{"compound": "cubic CuGeSb", "space_group": "#198", "method": "BEEF-vdW", "conventional cell volume [Å³]": 248.6, "number of atoms in the cell": 12}
{"compound": "tetragonal Cd2SeTe", "space_group": "#123", "method": "PET-OMat-S (machine-learned potential)", "conventional cell volume [Å³]": 105.6, "number of formula units Z": 1}